| Crystal | Symmetry | System | Method | Remark | Result |
|---|---|---|---|---|---|
| CaCu2SiSSe3 | #8 | - | PET-OMat-S (machine-learned potential) | - | Hill shear modulus 7.67 GPa; Young's modulus (Voigt–Reuss–Hill average) 21.93 GPa; ν_H 0.430; longitudinal wave speed c_L in a polycrystal 3.812 km s⁻¹; polycrystalline transverse sound velocity 1.337 km s⁻¹; Debye temperature Θ_D from the average sound velocity 160.4 K |
| CdHoCsTe3 | #63 | V_Ho | r²SCAN+rVV10 with HSE06 band edges | further charges may be stable | emission FWHM at room temperature for electron capture in charge state -2 0.30 eV |
| HgVTe2 | P63/mmc | - | DFT-r2SCAN | - | largest site-resolved magnetic moment 1.24 Bohr magnetons; volume magnetization μ_0M 0.00 T; FM stabilisation energy against the most favourable competing order -2 meV per magnetic atom |
| SrPtGeSi | Cmcm | - | DFT-r2SCAN | - | theoretical E_g (with SOC) 0.00 eV |